With r²SCAN+U, we obtain for CuZn4O5 (space group I-4) (temperature: 300) (remark: without scattering by spins) a largest principal value of the r2SCAN+U BTE lattice thermal conductivity tensor at 300 K of 5.79 W m⁻¹ K⁻¹, a κ<sub>l</sub>,avg (300 K, isotopically pure, BTE, r²SCAN+U) of 5.61 W m⁻¹ K⁻¹, a κ<sub>ph</sub>,a (300 K, r2SCAN+U BTE) of 5.38 W m⁻¹ K⁻¹, a b-axis lattice thermal conductivity κ<sub>l</sub> at T = 300 K from Boltzmann transport theory at the r²SCAN+U level of 5.38 W m⁻¹ K⁻¹ and a κ<sub>L</sub> along c at 300 K (r2SCAN+U, phonon BTE) of 5.79 W m⁻¹ K⁻¹.